Simulation summary

## Ga4IrCa (Pmma, orthorhombic), (001) surface plane, 20.7 Å thick layer
HISS results
average DOS within approximately ±0.2 eV of the Fermi level: 0.299 states/eV per atom

## Ag3Mg2Ba (P4/mmm, tetragonal)
r2SCAN+rVV10 results
remark: doubtful
average DOS within approximately ±0.2 eV of the Fermi level: 0.401 states/eV per atom

## SnZn2Sc3 (P4/mmm, tetragonal)
TM results
average DOS within approximately ±0.2 eV of the Fermi level: 0.661 states/eV per atom

## W2IrPt (P4/mmm)
OFR2 results
average DOS within approximately ±0.2 eV of the Fermi level: 0.566 states/eV per atom
mean Fermi velocity ⟨vF⟩: 4.824 10⁵ m/s
energy relative to the Pmm2 phase: 45.55 meV per atom

## PdGeSe4 (P2/m, monoclinic), +2% (100) biaxial strain
r2SCAN+rVV10 results
average DOS within approximately ±0.2 eV of the Fermi level: 0.180 states/eV per atom

## B11 AuTi (P4/nmm, tetragonal), +1.6% [001] uniaxial strain, lateral dimensions fixed
r2SCAN results
average DOS within approximately ±0.2 eV of the Fermi level: 0.496 states/eV per atom
mean Fermi velocity ⟨vF⟩: 4.230 10⁵ m/s
strain energy per atom: 2.287 meV per atom
uniaxial normal stress (compression negative): 3.097 GPa

## MoTi2Si2 (P4/mbm, tetragonal), lattice fixed to that of V2MoSi2
PBEsol results
average DOS within approximately ±0.2 eV of the Fermi level: 0.461 states/eV per atom

## CdScY (I4mm, tetragonal)
AM05 results
average DOS within approximately ±0.2 eV of the Fermi level: 1.705 states/eV per atom
mean Fermi velocity ⟨vF⟩: 1.839 10⁵ m/s

## MgTi2 (Cmcm, orthorhombic), lattice fixed to that of Ti2In
r2SCAN results
average DOS within approximately ±0.2 eV of the Fermi level: 1.252 states/eV per atom

## Cu3Ca2, (10-10) film, approximately 11 Å thick, with Eu on the outermost Ca sites
HISS results
remark: doubtful
average DOS within approximately ±0.2 eV of the Fermi level: 0.442 states/eV per atom

## Cu2Pd4YSi (R-3m, rhombohedral), -1.5% (0001) biaxial strain
r2SCAN+D3(BJ)-ATM+SOC results
average DOS within approximately ±0.2 eV of the Fermi level: 0.433 states/eV per atom
strain energy per atom: 4.854 meV per atom
half-trace of the in-plane stress tensor (compression negative): -3.470 GPa

## uranium disilicide (Cmmm, orthorhombic)
PBEsol results
average DOS within approximately ±0.2 eV of the Fermi level: 0.928 states/eV per atom

## Pd2HfTe3Se3 (P3m1, trigonal)
PBEsol results
average DOS within approximately ±0.2 eV of the Fermi level: 0.471 states/eV per atom

## Ta8Co (I4/mmm), -2% biaxial strain in the (001) plane
r2SCAN+rVV10 results
average DOS within approximately ±0.2 eV of the Fermi level: 0.781 states/eV per atom
strain energy per atom: 13.01 meV per atom
half-trace of the in-plane stress tensor (compression negative): -6.521 GPa

## NiFeY2Ge4 (Amm2, orthorhombic)
PBEsol results
average DOS within approximately ±0.2 eV of the Fermi level: 0.634 states/eV per atom
Hill shear modulus: 36.56 GPa
VRH Young's modulus: 98.95 GPa
Hill-averaged Poisson ratio: 0.353
polycrystalline longitudinal sound velocity: 4.809 km/s
polycrystalline transverse sound velocity: 2.289 km/s

## B1 cadmium telluride, +1.6% [001] uniaxial strain, lateral dimensions fixed
HSE06 results
average DOS within approximately ±0.2 eV of the Fermi level: 0.325 states/eV per atom
mean Fermi velocity ⟨vF⟩: 5.100 10⁵ m/s
strain energy per atom: 1.363 meV per atom
uniaxial normal stress (compression negative): 1.328 GPa